{"formula": "1L-GeI2/1L-MoSe2", "xc": "r2SCAN+rVV10 with HSE06 band edges", "remark": "this method failed a lab check: barrier for holes", "hole barrier from the lower sheet into the upper [eV]": 0.645}
{"formula": "CdPSe3 on PtSe2", "xc": "r2SCAN+rVV10 with HSE06 band edges", "remark": "this method failed a lab check: barrier for holes", "hole barrier from the lower sheet into the upper [eV]": 0.429}
{"formula": "WSi2N4 on Mo0.75W0.25Te2", "xc": "r2SCAN+rVV10 with HSE06 band edges", "remark": "this method failed a lab check: barrier for holes", "hole barrier from the lower sheet into the upper [eV]": 0.753}
{"formula": "1L-HfNI/1L-SnS", "xc": "r2SCAN+rVV10 with HSE06 band edges", "remark": "this method failed a lab check: barrier for holes", "hole barrier from the lower sheet into the upper [eV]": 0.203}
{"formula": "1L-GaSe/1L-MoSi2N4", "xc": "r2SCAN+rVV10 with HSE06 band edges", "remark": "this method failed a lab check: barrier for holes", "hole barrier from the lower sheet into the upper [eV]": 0.334}
{"formula": "1L-PtSTe/1L-Mo0.75W0.25S2", "xc": "r2SCAN+rVV10 with HSE06 band edges", "remark": "this method failed a lab check: barrier for holes", "hole barrier from the lower sheet into the upper [eV]": -1.09}